DFT results

According to r2SCAN+rVV10, monoclinic Ba2InPaS6 (P21/c) has a Pa 5f electron count per atom (filled states) of 1.7, a protactinium 5f band centre (filled states only, valence band top at zero) of -1.01 eV, a S 3p electron count per atom (filled states) of 4.8 and a sulfur 3p band centre (filled states only, valence band top at zero) of -1.48 eV.

At the r2SCAN+rVV10 level, triclinic C11H11Cl4N3OPd (P-1) shows a V/N of 11.2 A^3/atom.

At the r2SCAN meta-GGA level, RhInGa (P-62m) shows a width of the hyperbolic frequency range of 0.00 eV and a mean imaginary dielectric constant ε₂ due to interband transitions at wavelengths of 800 to 2500 nm of 44.

At the r2SCAN+rVV10 level, monoclinic C9H14Cl2OTi (P21) shows a density-of-states mass of conduction electrons of 12 m0, an effective density of states in the conduction band at 300 K of 1.1e+21 cm^-3, a spacing of the two lowest CBs of 0.00 eV, a hole effective mass m_p* of 9.7 m0, a hole density-of-states effective mass of 8.2 m0 and an effective density of states at the valence band edge at 300 K of 5.9e+20 cm^-3.

According to vdW-DF-cx, orthorhombic BaSrPdAg (Amm2) has a DOS near E_F (about ±0.2 eV) of 0.498 states/eV per atom and an average Fermi velocity of 5.123 10⁵ m/s.

At the HSE06 + SOC level, Bi3ScSe6 (P21/m) shows a σ/τ in the direction of maximum conductivity at zero doping and T = 300 K of 4.7e-05 ×10¹⁸ per Ω m s, a σ/τ in the direction of maximum conductivity at zero doping and T = 600 K of 0.031 ×10¹⁸ per Ω m s, a σ/τ in the direction of maximum conductivity at zero doping and T = 900 K of 0.31 ×10¹⁸ per Ω m s, a second-largest eigenvalue of the σ/τ tensor at zero doping and 300 K of 2.6e-05 ×10¹⁸ per Ω m s, a second-largest eigenvalue of the σ/τ tensor at zero doping and 600 K of 0.014 ×10¹⁸ per Ω m s and a second-largest eigenvalue of the σ/τ tensor at zero doping and 900 K of 0.17 ×10¹⁸ per Ω m s.

At the r2SCAN meta-GGA level, trigonal SrCaAu2P2 (P-3m1) shows a density of states at the Fermi level with spin-orbit coupling of 0.05 per eV per atom.

According to r2SCAN meta-GGA, monoclinic Ba2Zn6GaAl (C2/m) has a Ga 4p electron count per atom (filled states) of 3.5, a DOS-weighted average of E − E_F over occupied Ga 4p states of -2.42 eV, an Al 3p electron count per atom (filled states) of 3.5 and a DOS-weighted average of E − E_F over occupied Al 3p states of -2.43 eV.

At the r2SCAN meta-GGA level, monoclinic MgSnSb2O8 (C2/m) (remark: doubtful) shows a harmonic mean of the directional hole effective masses of 1.465 m0.

At the r2SCAN meta-GGA level, monoclinic Rh2PtGe4 (C2/m) shows an elastic modulus c44 of 69.4 GPa, an elastic modulus c55 of 86.5 GPa, an elastic modulus c66 of 89.7 GPa, an elastic modulus c15 of -16.1 GPa, an elastic modulus c25 of -3.7 GPa and an elastic modulus c35 of -6.0 GPa.

According to r2SCAN with HSE06 band edges, a vacant sodium site (VNa) in monoclinic Na8Ga2O7 (P21/c) (4e site (0.16, 0.5, 0.48)) (remark: further charges may be stable) has a zero-phonon line (ZPL) for electron capture at q = 0 of 2.34 eV, a structural relaxation energy after a defect of charge 0 captures an electron of 1.17 eV, a mean energy of the phonons coupled to electron capture by a center of charge 0 of 48 meV, a lower-bound estimate of the Huang–Rhys parameter S for electron trapping in charge state 0 of 24.7, a classical electron capture barrier ΔE_b (initial charge 0) of 0.29 eV and an emission peak energy for radiative electron capture in charge state 0 of 1.16 eV.

According to r2SCAN+rVV10, monoclinic SrCaNi (P21/m) has an elastic modulus c11 of 28.2 GPa, an elastic modulus c12 of 16.8 GPa, an elastic modulus c22 of 52.1 GPa, an elastic modulus c23 of 5.7 GPa and an elastic modulus c33 of 38.0 GPa.

At the HSE06 hybrid DFT level, orthorhombic CsYMgS3 (Cmcm) shows a theoretical direct band gap of 3.95 eV and a theoretical band-gap energy (incl. SOC) of 3.87 eV.

At the r2SCAN+rVV10 level, tetragonal Ba3SrBr8 (I4/mmm) shows a valence-band hole effective mass within the ab plane of 1.0 m0 and a hole effective mass along [001] of 0.96 m0.

At the HSE06 hybrid DFT level, a neutral vacant oxygen site (VO) (site 1 of 2) in rhombohedral MgIn2HfO6 (R3) (40-atom supercell, referenced to the pure elements) (remark: doubtful: it includes the strain energy of another functional's geometry) shows a formation enthalpy of 4.48 eV.

At the r2SCAN meta-GGA level, orthorhombic Au3Sb (Pmmn) shows a density of states at the Fermi level with spin-orbit coupling of 0.38 per eV per atom.

At the r2SCAN+rVV10 level, GaSn2Ge2 (I-4) shows a compression modulus of 55 GPa.

At the r2SCAN + SOC level, n-type conduction in monoclinic La2GaN3 (C2/c) shows a Seebeck coefficient (1e+18 cm⁻³ doping, 300 K) of -543 μV/K, a Seebeck coefficient (1e+19 cm⁻³ doping, 300 K) of -348 μV/K, a Seebeck coefficient (1e+20 cm⁻³ doping, 300 K) of -180 μV/K and a Seebeck coefficient (1e+21 cm⁻³ doping, 300 K) of -68 μV/K.

According to r2SCAN and r2SCAN+rVV10, triclinic Ba2SeS6 (P-1) has an ε_∞ of 5.59, an ε_ion of 6.00, a refraction index of 2.36, a birefringence of 0.461, an electronic zero-frequency reflectivity R(0) of 0.164 and an electronic contribution to the polarizability of 35.8 Å³ per formula unit.

According to r2SCAN + SOC, orthorhombic NiIrVS4 (Imma) has a V orbital moment for magnetization along the c axis of -0.026 μ_B and a V orbital magnetic moment (spin quantization axis along a) of -0.033 μ_B.

According to r2SCAN with HSE06 band edges, the VSi2–InGaAs2(110) interface (remark: this method failed a lab check: a barrier's change between two contacts on one III–V crystal; this method failed a lab check: a barrier's change between two nitrides or other such compounds on Si or Ge) has an n-type barrier height of 0.135 eV and a p-type barrier height of 0.384 eV.

At the HSE06 hybrid DFT level, monoclinic Ca2LaAlN (P2/m) shows a DOS near E_F (about ±0.4 eV) of 0.592 states/eV per atom.

At the r2SCAN meta-GGA level, triclinic Ti3Pd4Au2 (P-1) shows a Ti 3d electron count per atom (filled states) of 2.8, a DOS-weighted average of E − E_F over occupied Ti 3d states of -2.20 eV, a Pd 4d electron count per atom (filled states) of 9.3, a DOS-weighted average of E − E_F over occupied Pd 4d states of -3.53 eV, an Au 5d electron count per atom (filled states) of 9.6 and a DOS-weighted average of E − E_F over occupied Au 5d states of -5.39 eV.

According to r2SCAN+rVV10, orthorhombic InAlSeS2 (Cmc21) (600 K) has a 50% thermal conductivity accumulation frequency at 100 nm grain size of 49 cm^-1 and a 90% thermal conductivity accumulation frequency at 100 nm grain size of 141 cm^-1.